crystal; space group; case; functional; remark; result
CaMgO8Ti4; Amm2, #38; -; HSE06 hybrid DFT; -; ΔH_f -2.98 eV atom⁻¹
GaIn5S8; I-4, #82; -1% uniaxial strain parallel to [110]; HSE06 hybrid DFT; -; mean atomic volume 23.3 A^3/atom
CrFeAl2; Fm-3m; -; r2SCAN meta-GGA; -; ΔH_f -0.19 eV atom⁻¹
Ca3SiO; Pm-3m; -; r²SCAN + SOC; The undoped crystal's own electrons and holes change the coefficient by 10 μV/K or more up to 10¹⁸ per cm³ at 300 K, up to 10¹⁹ at 600 K and up to 10¹⁹ at 900 K, and the second set's often at heavier doping and lower temperature too. Those values hang on the gap, and on giving electrons and holes the same relaxation time. r2SCAN usually makes a gap too narrow. HSE06 gives these bands a gap of 0.46 eV; "undoped Seebeck coefficient α at 300 K (scattering rate ∝ DOS) -82 uV/K; undoped Seebeck coefficient α at 600 K (scattering rate ∝ DOS) -12 uV/K; undoped Seebeck coefficient α at 900 K (scattering rate ∝ DOS) 13 uV/K"
Al3Pu; Pm-3m, #221; +1.5% (001) biaxial strain; mBEEF; -; net spin moment 0.00 μB per atom
Rb2KAs2Cl9; P321; -; r²SCAN+rVV10; -; "convex hull distance ΔE_hull 1 meV/atom; cohesive energy per atom 3.00 eV atom⁻¹; ρ_calc 2.94 g/cm³"
Np3Rb3S8V; R-3m, #166; -; HSE06 hybrid DFT; -; calculated direct band gap 1.23 eV
BiCa2GaO6; P21/c, #14; Li on the Ca site, in equilibrium with the competing phases the host would decompose into; r²SCAN with HSE06 band edges; further charges may be stable; E_form (E_F at midgap) 1.97 eV
AgGdMg3Pd2Y2; Amm2, #38; -; r2SCAN meta-GGA; -; "PDOS(E_F) of gadolinium 5d orbitals per eV per atom of Gd 1.22; PDOS(E_F) of gadolinium 4f orbitals per eV per atom of Gd 0.059; PDOS(E_F) of yttrium 4d orbitals per eV per atom of Y 1.23; PDOS(E_F) of palladium 4d orbitals per eV per atom of Pd 0.12; PDOS(E_F) of silver 4d orbitals per eV per atom of Ag 0.043"
CaF6Si; Fm-3m, #225; -; DFT-LDA; -; mean atomic volume 14.6 A^3/atom
double perovskite Ba2MnO6W; -; -; r²SCAN+U; -; "electron effective mass m_n* (density of states) 3.7 m₀; conduction band effective density of states N_c at 300 K 1.8e+20 cm⁻³; energy difference from the first conduction band to the next with the same spin 0.29 eV; hole effective mass 10 m₀; density of states effective mass of holes 17 m₀; valence band effective density of states N_v at 300 K 1.7e+21 cm⁻³"
Cu3NiSn4Sr2; P-4m2, #115; -; r2SCAN meta-GGA; -; "mean atoms-in-molecules (AIM) basin volume for Sr 19.3 Å^3; mean atoms-in-molecules (AIM) basin volume for Ni 17.9 Å^3; mean atoms-in-molecules (AIM) basin volume for Cu 18.4 Å^3; mean atoms-in-molecules (AIM) basin volume for Sn 26.6 Å^3"
SrRhGa3; P63/mmc; -; r2SCAN meta-GGA; -; density of electronic states at ε_F 0.58 per eV per atom
CoPt4Ni; P4/mmm; (110) surface, 3.8 Å film; GGA-PBEsol; -; net spin moment 0.68 μB per atom
Fe2GaGe2SiY2; Amm2, #38; double counting: fixed, bands: r2scan, kelvin: 600; r²SCAN+DMFT at 600 K with a fixed double counting; -; percentage of magnetic-ion-derived states at the poorer edge of the DMFT gap E_g, reported as 0 if E_g is zero or set by a wide band 0.00 %
La2Ag6In; P-3m1; -; r2SCAN meta-GGA; -; ΔH_f -0.26 eV atom⁻¹